{"formula": "InSb3Te6", "sg": "P21/m", "xc": "r2SCAN+rVV10", "volume of the conventional unit cell [Å³]": 682.6, "number of formula units Z": 2}